First-principles data

compound  symmetry  method  remark  B/G ratio  v_l [km s⁻¹]  transverse acoustic velocity [km s⁻¹]  Debye-averaged speed of sound [km s⁻¹]  Debye temp. [K]  minimum lattice thermal conductivity [W/(m K)]
Au2Cu2Pd2Pt  C2/m, #12  DFT (r2SCAN)  metallic, and in good metals electrons carry most of the heat  3.94  3.99  1.74  1.96  238  0.69
C8H12Li2N2O13  P21/m  r2SCAN+rVV10  -  1.98  5.24  2.88  3.21  465  1.4
Ag3Al2InSe6  I-4, #82  r2SCAN+rVV10  -  4.10  3.82  1.64  1.85  188  0.46
12R-Rb2LiFeF6  R-3m  r2SCAN+U  -  1.82  4.42  2.49  2.77  340  0.89
MgGa2S4  P-42m  DFT (r2SCAN)  -  1.98  5.20  2.86  3.19  339  0.77
Cu3Fe4O12Zn  Im-3, #204  r2SCAN+U  metallic, and in good metals electrons carry most of the heat  2.72  7.28  3.62  4.06  566  1.8
C6H5K2NaO7  P-1  r2SCAN+rVV10  -  2.16  4.84  2.59  2.89  390  1.1
MnAu7  I4/mmm  DFT (r2SCAN)  metallic, and in good metals electrons carry most of the heat  5.44  3.26  1.25  1.42  164  0.48
Ba2CuZn2  C2/m, #12  DFT (r2SCAN)  metallic, and in good metals electrons carry most of the heat  3.23  2.65  1.24  1.39  133  0.29
Al2CaYZn2  P-3m1, #164  DFT (r2SCAN)  metallic, and in good metals electrons carry most of the heat  1.26  5.37  3.33  3.67  393  0.87
cupric nitrate (Cu(NO3)2)  P-1, #2  r2SCAN+rVV10  -  1.79  4.44  2.51  2.80  381  1.1
AsBi3Ga4  R3m, #160  r2SCAN+rVV10  metallic, and in good metals electrons carry most of the heat  1.85  3.50  1.96  2.18  211  0.43
corundum-type indium sesquioxide  -  DFT (r2SCAN)  -  2.58  6.08  3.08  3.45  440  1.2
TaNbC  P3m1  DFT (r2SCAN)  metallic, and in good metals electrons carry most of the heat  1.94  6.13  3.39  3.78  467  1.2
AsF6H3O  P-1, #2  r2SCAN+rVV10  -  1.40  3.46  2.10  2.32  324  0.94
C3H6ClNO  P21/c, #14  r2SCAN+rVV10  -  2.49  3.93  2.01  2.25  313  0.97